Task: estimate the DFT (r2SCAN) result for Li₄AgPu₃S₈ (R3̄m).
Answer: net moment 0.81 μB per atom

Task: estimate the DFT (r2SCAN) result for Ba₂Pb₂YCu₃O₈ (P222₁).
Answer: net moment 0.00 μB per atom

Q: What does hybrid DFT (HSE06) give for ZrNb2O6 (P21/c)?
A: The net moment is 0.00 μB per atom.

Task: estimate the hybrid DFT (HSE06) result for Co₂Au₅Si (Pbam).
Answer: net moment 0.44 μB per atom

Q: What does DFT (r2SCAN) give for kappa-phase Hf₉Re₄B?
A: The net moment is 0.00 μB per atom.

Q: What does DFT (r2SCAN) give for CaMnPF (P4/nmm)?
A: The net moment is 0.00 μB per atom.

Task: estimate the DFT (LDA) result for MnCu₈ (I4/mmm) (in the MnPt₈ lattice).
Answer: net moment 0.47 μB per atom

Q: What does DFT (r2SCAN) give for Ba₅Sn₄O₁₃ (I4/mmm)?
A: The net moment is 0.00 μB per atom.

Task: estimate the DFT (r2SCAN) result for Eu(TeO₃)Cl (Pnma).
Answer: net moment 1.00 μB per atom

Q: What does DFT (r2SCAN) give for Heusler GdPd₂In ((001)-plane biaxial strain: +1%)?
A: The net moment is 1.83 μB per atom.

Q: What does DFT (r2SCAN) give for Sr6AlIr2O12 (C2/m)?
A: The net moment is 0.14 μB per atom.

Q: What does r²SCAN+U give for Ca₈Zn₃CoSi₈O₂₈ (P4̄)?
A: The net moment is 0.06 μB per atom.